Computed values

When the (10-17) surface of Y8C3N (R-3m) is calculated with r²SCAN, the surface energy is 1.28 J m-2.
We ran r²SCAN on the (01-12) surface plane of Sr2Rh3Ir (R-3m) (top layer a half layer of Rh, then Sr) and found that its surface energy is 1.37 J m-2.
When the (112) surface plane of NbCuSi2 (P4/nmm) is calculated with r²SCAN, the surface energy is 2.00 J m-2.
When the (-113) surface plane of Ba4ZrN4 (P-1) (top layer BaN, then Ba2ZrN2, BaN and BaN) is calculated with r²SCAN, the surface energy is 0.70 J m-2.
We ran r²SCAN on the (0001) surface plane of Au2Cd3 (R-3m) (remark: perhaps lowered by a distortion) and found that its surface energy is 0.67 J m-2.
We ran GGA-PBEsol on the (11-20) surface plane of CsBiSTe (R3m) (6.5 Å thick) and found that its surface energy is 0.36 J m-2.
We ran r2SCAN+rVV10 on the (10-1) surface plane of Cs2Ba3Bi4 (P21/c) and found that its surface energy is 0.51 J m-2.
When the (110) surface plane of ScMo (Fd-3m) is calculated with r²SCAN, the surface energy is 1.42 J m-2.
When the (001) surface of AgZn4 (I4/mmm) (9.6 Å film) is calculated with HSE12 (remark: doubtful: it includes the strain energy of another functional's geometry), the surface energy is 1.08 J m-2.
When the (103) surface plane of Fe2CoRh (P4/mmm) is calculated with r²SCAN, the surface energy is 2.47 J m-2.
We ran HISS on the (010) surface plane of WIrRh (P21/m) (6.5 Å thick) (remark: doubtful: it includes the strain energy of another functional's geometry) and found that its surface energy is 3.06 J m-2.
When the (100) surface plane of BaIn2Te4 (I422) (8.5 Å thick) is calculated with HSE, the surface energy is 0.15 J m-2.
We ran r²SCAN on the (001) surface plane of MgRuSn4 (I4/mcm) (top layer a half layer of Mg, then 2 Sn) and found that its surface energy is 0.76 J m-2.
When the (110) surface plane of TlSnPS4 (Pna21) (top layer Tl, then S) is calculated with r2SCAN+rVV10, the surface energy is 0.24 J m-2.
When the (110) surface plane of CoPt3 (Pmmm) (6.6 Å thick) is calculated with LDA (remark: doubtful: it includes the strain energy of another functional's geometry), the surface energy is 2.15 J m-2.
We ran MACE-MPA-0 (machine-learned potential) on the (101) surface plane of Sc2RuZn2 (I4/mmm) (6.3 Å thick) and found that its surface energy is 1.41 J m-2.